Calculations on Fe2O3 in Pna21 with HSE yield a volume of the conventional unit cell of 423.6 Å³ and a number of formula units Z of 8.
Calculations on monoclinic MgGeO$_2$ in C2/m with rev-vdW-DF2 yield a unit cell volume of 195.2 Å³, a number of formula units Z of 4 and a volume per atom of 12.20 Å³.
With GGA-PBEsol, we obtain for B1 strontium monosulfide a conventional cell volume (Z = 4) of 212.6 Å³.
Calculations on triclinic Se$_5$S$_3$ in P1 with r2SCAN+D3(BJ) yield a volume of the conventional unit cell of 222.2 Å³, a number of atoms in the cell of 8 and a volume per atom of 27.78 Å³.
Calculations on tetragonal MgBeSn$_2$As$_4$ in I$\bar{4}$ with HSE yield a volume of the conventional unit cell of 395.9 Å³ and a number of atoms in the cell of 16.
With GGA-PBEsol, we obtain for monoclinic Cs$_3$GeSb$_3$ in Cm a cell volume of 570.2 Å³ and a number of formula units Z of 2.
With HSE, we obtain for tetragonal V$_2$SiO$_5$ in I4$_1$/amd a cell volume of 356.8 Å³ and a number of formula units Z of 4.
With PBE0, we obtain for monoclinic LiLuO$_2$ in P2/m a unit cell volume (8 atoms) of 100.7 Å³.
With GGA-PBEsol, we obtain for cubic SrAlTcO$_6$ in F$\bar{4}$3m a cell volume V (Z = 4) of 423.7 Å³.
Calculations on rock-salt PbSe in Fm-3m with GGA-PBE yield a unit cell volume (Z = 4) of 239.3 Å³.
With GGA-PBE, we obtain for monoclinic Al$_2$AsSb in Cm a unit cell volume of 427.5 Å³, a number of formula units Z of 4 and a volume per atom of 26.72 Å³.
Calculations on monoclinic Mn$_2$V$_2$O$_7$ (manganese(II) pyrovanadate) in C2/m with r²SCAN yield a cell volume of 272.6 Å³ and a number of formula units Z of 2.
With GGA-PBE, we obtain for tetragonal MgC$_2$ (magnesium dicarbide) in I4/mmm a volume of the unit cell (Z = 2) of 74.68 Å³ and a volume per atom of 12.45 Å³.
Calculations on Li3AcAs2 in P-3m1 with HSE yield a conventional cell volume of 122.0 Å³ and a number of formula units Z of 1.
Calculations on cubic IrPd$_3$ in Pm$\bar{3}$m with revPBE yield a volume of the unit cell (4 atoms) of 60.84 Å³.
With PET-OMat-S (machine-learned potential), we obtain for Ni2NbGe2 in I4/mmm a unit cell volume (10 atoms) of 141.7 Å³ and a volume per atom of 14.17 Å³.